Calculated properties

Crystal & Space group & Method & Remark & Result \\
\hline
Na$_4$SnS$_4$ (sodium tetrathiostannate) & P-42$_1$c, tetragonal & r2SCAN & signs depend on the cell's orientation & clamped-ion electro-optic coefficient r$_{41}$ -1.39 pm/V; clamped-ion electro-optic coefficient r$_{63}$ -1.35 pm/V \\
RbSc(SeO3)2 & P63mc & r2SCAN & signs depend on the cell's orientation & clamped-ion electro-optic coefficient r$_{33}$ 0.61 pm/V; clamped-ion electro-optic coefficient r$_{51}$ 0.14 pm/V; clamped-ion electro-optic coefficient r$_{13}$ 0.11 pm/V \\
Zn$_2$GeSiP$_4$ & I-4, tetragonal & r2SCAN & signs depend on the cell's orientation & clamped-ion electro-optic coefficient r$_{63}$ -2.70 pm/V; clamped-ion electro-optic coefficient r$_{41}$ -2.65 pm/V; clamped-ion electro-optic coefficient r$_{51}$ 0.28 pm/V; clamped-ion electro-optic coefficient r$_{13}$ 0.29 pm/V \\
Cu$_2$GaAlSe$_4$ & I-4, tetragonal & r2SCAN & signs depend on the cell's orientation & clamped-ion electro-optic coefficient r$_{41}$ 1.62 pm/V; clamped-ion electro-optic coefficient r$_{63}$ 1.62 pm/V; clamped-ion electro-optic coefficient r$_{13}$ 0.36 pm/V; clamped-ion electro-optic coefficient r$_{51}$ 0.36 pm/V \\